First-principles data

Q: What does RPA+ on HSE06's orbitals give for migration of the N$_{\mathrm{O}}$–V$_{\mathrm{O}}$ pair in Al$_2$O$_3$ (θ-phase, +1 charge state) (remark: r2SCAN's value in the smaller cell, where this and the later corrections are taken, differs from the larger cell's by 0.28 eV; this method missed its lab check)?
A: The migration barrier (along [0 1 0]) is 2.97 eV.

Q: What does HISS give for Cs2PbSbH (P21/m)?
A: The calculated smallest direct gap is 0.863 eV.

Task: estimate the r2SCAN result for Ni$_2$PtZn (I4/mmm).
Answer: mean Bader basin volume (Ni) 10.9 Å³, mean Bader basin volume (Pt) 17.6 Å³ and mean Bader basin volume (Zn) 10.3 Å³

Task: estimate the HSE06 result for BaAl$_2$(P$_2$O$_7$)$_2$ (P-1).
Answer: electronic permittivity 2.49, refractive index 1.58, birefringence 0.030, reflectance below the gap 0.050 and electronic polarisability 21.1 Å³ per formula unit

In the lab, the interface of InP with InAs shows a conduction band offset of 0.5 eV (InP's edge is the higher).
Q: What does r²SCAN+rVV10 give for InAs(100) [F-43m] grown on InP(100) [F-43m], lattice match 2 (remark: this method missed its lab check)?
A: The conduction offset (film less substrate) is -0.70 eV.

Q: What does PBEsol give for Mg$_2$AuAg (Fm-3m) (Fm-3m starting geometry)?
A: The density of states within about 0.2 eV of the Fermi level is 0.269 states/eV per atom, the mean Fermi velocity is 12.78 10⁵ m/s, the Drude plasma energy (mean over directions) is 8.237 eV and the resistivity times mean free path, ρλ (mean over directions) is 9.479 10⁻¹⁶ Ω m².

Task: estimate the r²SCAN+rVV10 result for CsBaP$_3$ (C2/m).
Answer: electrons per atom (filled shells, Cs 5p) 5.9, band centre from the valence band top (filled shells, Cs 5p) -9.83 eV, electrons per atom (filled shells, Ba 5p) 6.0, band centre from the valence band top (filled shells, Ba 5p) -13.66 eV, electrons per atom (filled shells, P 3p) 4.0 and band centre from the valence band top (filled shells, P 3p) -3.33 eV

Task: estimate the r²SCAN+rVV10 result for KPtPaSe$_3$ (Cmcm).
Answer: nearest neighbours (Pt–Se) 2.53 Å, nearest neighbours (Pa–Se) 2.81 Å and nearest neighbours (K–Se) 3.27 Å

Q: What does r2SCAN give for gamma-AlH$_3$?
A: The isochoric specific heat at 298 K is 1.31 J/(g K).

Q: What does r²SCAN+U give for SrV$_4$O$_{10}$ (Cm)?
A: The electron mass (along b) is 2.1 m_e, the electron mass (along a) is 2.8 m_e and the electron mass (along c) is 18 m_e.

Task: estimate the r2SCAN result for Ga substituting for Si (site 1 of 6) in SnGe3Si6 (Imm2) (1 in 18).
Answer: lattice constant a 3.976 Å, lattice constant b 3.953 Å, lattice constant c 28.30 Å, mean distance from the doped site to its 4 nearest neighbours 2.416 Å and change in volume per atom 0.478 %

Task: estimate the r2SCAN result for Ti$_8$V$_2$Co (C2/m).
Answer: mean Bader charge (Ti) 0.49 e, mean Bader charge (V) -0.80 e and mean Bader charge (Co) -2.31 e